Computed values

Compound; Symmetry; Case; Method; Remark; Result
Sr2CuO2At; R-3m; -; HSE06; -; "calculated largest energy gap near the Fermi level 3.301 eV; calculated electronic gap between occupied and empty levels 3.301 eV"
Ag2GaBO4; I-4, #82; Ni_Ag center (site 2 of 2), dopant: Ni, 25%; r²SCANh; -; "calculated largest energy gap near the Fermi level 0.530 eV; calculated electronic gap between occupied and empty levels 0.375 eV; total spin moment per cell 1.001 μB; largest atomic spin magnetic moment 1.019 μB"
Al7P6As; R3m, #160; Va_P[0] center (site 3 of 6), simulation box of 56 atoms; TASK; doubtful; calculated largest energy gap near the Fermi level 0.606 eV
SrB2F8; C2/m; Si substituting for B, 1 in 8; HSE06; -; "calculated largest energy gap near the Fermi level 5.625 eV; calculated electronic gap between occupied and empty levels 3.186 eV; total spin moment per cell 1 μB; largest atomic spin magnetic moment 0.159 μB"